First-principles data

[r2SCAN] MnZn₂As₂ (space group No. 137): unit cell volume = 807.6 Å³, number of atoms in the cell = 40, volume per atom = 20.19 Å³
[BEEF-vdW] Ba3In2O6 (space group I4/mmm): unit cell volume = 398.6 Å³, number of formula units Z = 2